{"compound": "HgZn3O4", "space_group": "Pmn21", "method": "r2SCAN meta-GGA", "shear modulus of elasticity [GPa]": 29.0, "elastic modulus [GPa]": 81.1, "lateral contraction ratio ν": 0.40, "ρ_calc [g/cm³]": 7.33, "modulus of hydrostatic compression [GPa]": 134, "universal elastic anisotropy index": 0.19}
{"compound": "Ca11Fe2O14", "space_group": "No. 164", "method": "r2SCAN+U", "shear modulus of elasticity [GPa]": 74, "elastic modulus [GPa]": 185}
{"compound": "Pt6B", "space_group": "No. 70", "method": "r2SCAN meta-GGA", "shear modulus of elasticity [GPa]": 33.5, "elastic modulus [GPa]": 96.1, "lateral contraction ratio ν": 0.44, "ρ_calc [g/cm³]": 19.4, "modulus of hydrostatic compression [GPa]": 245, "universal elastic anisotropy index": 1.4}
{"compound": "ordered Ta0.2Nb0.8C", "space_group": "No. 71", "method": "r2SCAN meta-GGA", "shear modulus of elasticity [GPa]": 217, "elastic modulus [GPa]": 530, "lateral contraction ratio ν": 0.22, "ρ_calc [g/cm³]": 9.06, "modulus of hydrostatic compression [GPa]": 318, "universal elastic anisotropy index": 0.22}
{"compound": "YTiSn", "space_group": "No. 129", "method": "r2SCAN meta-GGA", "shear modulus of elasticity [GPa]": 44.5, "elastic modulus [GPa]": 113, "lateral contraction ratio ν": 0.27, "ρ_calc [g/cm³]": 5.85, "modulus of hydrostatic compression [GPa]": 80.7, "universal elastic anisotropy index": 1.4}
{"compound": "Y2Sc2Sn2C", "space_group": "No. 139", "method": "r2SCAN meta-GGA", "shear modulus of elasticity [GPa]": 56.1, "elastic modulus [GPa]": 137, "lateral contraction ratio ν": 0.22, "ρ_calc [g/cm³]": 5.32, "modulus of hydrostatic compression [GPa]": 80.2, "universal elastic anisotropy index": 0.54}
{"compound": "Zr5O2N", "space_group": "No. 15", "method": "DFT-LDA", "shear modulus of elasticity [GPa]": 113, "elastic modulus [GPa]": 286}
{"compound": "iodosyl sulfate (SI2O6)", "space_group": "No. 15", "method": "r2SCAN+rVV10", "shear modulus of elasticity [GPa]": 18.2, "elastic modulus [GPa]": 47.2, "lateral contraction ratio ν": 0.30, "ρ_calc [g/cm³]": 4.44, "modulus of hydrostatic compression [GPa]": 26.5, "universal elastic anisotropy index": 4.9}
{"compound": "monoclinic wolframite-type copper tungstate", "space_group": "No. 13", "method": "r2SCAN meta-GGA", "shear modulus of elasticity [GPa]": 59.6, "elastic modulus [GPa]": 157, "lateral contraction ratio ν": 0.32, "ρ_calc [g/cm³]": 7.94, "modulus of hydrostatic compression [GPa]": 132, "universal elastic anisotropy index": 1.0, "experimental value": "CuWO4 (P-1): density = 7.5 g/cm³ (298 K), bulk modulus = 139 GPa"}
{"compound": "Ag2VO3F", "space_group": "No. 14", "method": "r2SCAN meta-GGA", "shear modulus of elasticity [GPa]": 16.9, "elastic modulus [GPa]": 47.2, "lateral contraction ratio ν": 0.40, "ρ_calc [g/cm³]": 6.09, "modulus of hydrostatic compression [GPa]": 73.7, "universal elastic anisotropy index": 0.61}
{"compound": "BiNiCrO5", "space_group": "No. 2", "method": "r2SCAN+U", "shear modulus of elasticity [GPa]": 38.7, "elastic modulus [GPa]": 97.9, "lateral contraction ratio ν": 0.27, "ρ_calc [g/cm³]": 6.37, "modulus of hydrostatic compression [GPa]": 67.1, "universal elastic anisotropy index": 1.2}
{"compound": "CaLa2CBi", "space_group": "No. 123", "method": "r2SCAN+rVV10", "shear modulus of elasticity [GPa]": 42.2, "elastic modulus [GPa]": 103, "lateral contraction ratio ν": 0.22, "ρ_calc [g/cm³]": 6.57, "modulus of hydrostatic compression [GPa]": 62.3, "universal elastic anisotropy index": 0.15}
{"compound": "Ti3VFe4", "space_group": "P4/mmm", "method": "r2SCAN meta-GGA", "shear modulus of elasticity [GPa]": 74.2, "elastic modulus [GPa]": 181, "lateral contraction ratio ν": 0.22, "ρ_calc [g/cm³]": 6.52, "modulus of hydrostatic compression [GPa]": 109, "universal elastic anisotropy index": 0.06}
{"compound": "Ti4MnCu3", "space_group": "No. 123", "method": "r2SCAN meta-GGA", "shear modulus of elasticity [GPa]": 51.4, "elastic modulus [GPa]": 138, "lateral contraction ratio ν": 0.35, "ρ_calc [g/cm³]": 6.47, "modulus of hydrostatic compression [GPa]": 148, "universal elastic anisotropy index": 0.36}
{"compound": "VW2Si6", "space_group": "C222", "method": "r2SCAN meta-GGA", "shear modulus of elasticity [GPa]": 174, "elastic modulus [GPa]": 413, "lateral contraction ratio ν": 0.19, "ρ_calc [g/cm³]": 8.28, "modulus of hydrostatic compression [GPa]": 220, "universal elastic anisotropy index": 0.02}
{"compound": "NaMg3AlMo5O20", "space_group": "No. 2", "method": "r2SCAN meta-GGA", "shear modulus of elasticity [GPa]": 34.4, "elastic modulus [GPa]": 88.6, "lateral contraction ratio ν": 0.29, "ρ_calc [g/cm³]": 3.75, "modulus of hydrostatic compression [GPa]": 67.9, "universal elastic anisotropy index": 0.79}